Calculated properties

Formula, Symmetry, Theory, Result
Tl3NbSe4, I-43m, r2SCAN+rVV10 shifted to the HSE06 gap, α_dir(589 nm) 0.00 per μm; ideal solar cell efficiency for a 0.5 μm thick absorber with direct absorption only 10.1 %
Br6 H8 P2 Sn1, "Fm-3m, #225", r2SCAN+rVV10 shifted to the HSE06 gap, α_dir(589 nm) 0.00 per μm; ideal solar cell efficiency for a 0.5 μm thick absorber with direct absorption only 7.2 %
Tl2PtCl6, Fm-3m, r2SCAN+rVV10 shifted to the HSE06 gap, α_dir(589 nm) 0.00 per μm; ideal solar cell efficiency for a 0.5 μm thick absorber with direct absorption only 3.5 %
K2Sn2S3, I213, r2SCAN+rVV10 shifted to the HSE06 gap, α_dir(589 nm) 11 per μm; ideal solar cell efficiency for a 0.5 μm thick absorber with direct absorption only 28.3 %
Nd3Cu3Sb4, I-43d, r2SCAN shifted to the HSE06 gap, α_dir(589 nm) 62 per μm; ideal solar cell efficiency for a 0.5 μm thick absorber with direct absorption only 11.4 %
At6 K2 Ti1, "Fm-3m, #225", r2SCAN shifted to the HSE06 gap with spin–orbit coupling, α_dir(589 nm) 16 per μm; ideal solar cell efficiency for a 0.5 μm thick absorber with direct absorption only 31.5 %
Cl18 Nb6 Sc1, "R-3, #148", r2SCAN+rVV10 shifted to the HSE06 gap, α_dir(589 nm) 2.9 per μm